Computed values

Q: What does r2SCAN meta-GGA give for HfCo6P4 (space group P-6m2)?
A: The bulk modulus is 225 GPa.

Task: estimate the r2SCAN meta-GGA result for InNbTi2 (space group P4/mmm, #123).
Answer: bulk modulus 105 GPa

Q: What does r2SCAN meta-GGA give for Ga4Pd3NiCa2 (space group P-4m2, #115)?
A: The bulk modulus is 84.6 GPa.

Task: estimate the r2SCAN meta-GGA result for InNi4Ca (space group F-43m, #216).
Answer: bulk modulus 123 GPa

Q: What does r²SCAN+rVV10 give for CuP15 (space group P-1, #2)?
A: The bulk modulus is 19.6 GPa.

Q: What does r2SCAN meta-GGA give for Nb2S3 (space group P21/m, #11)?
A: The bulk modulus is 85.3 GPa.

Q: What does r2SCAN meta-GGA give for MgZr2Nb (space group P4/mmm)?
A: The bulk modulus is 75.1 GPa.

Q: What does r2SCAN meta-GGA give for TiSr3Ge2O9 (space group P-3m1, #164)?
A: The bulk modulus is 193 GPa.

Q: What does r2SCAN meta-GGA give for SnPdHf6 (space group Pm-3, #200)?
A: The bulk modulus is 119 GPa.

Q: What does r²SCAN+rVV10 give for ordered Ga0.5Al0.5Te (space group Pnma, #62)?
A: The bulk modulus is 27.7 GPa.

Task: estimate the r2SCAN meta-GGA result for AgCuLa4 (space group P4/mmm, #123).
Answer: bulk modulus 37.7 GPa

Q: What does r2SCAN meta-GGA give for Sc4IrPd3 (space group P4/mmm)?
A: The bulk modulus is 131 GPa.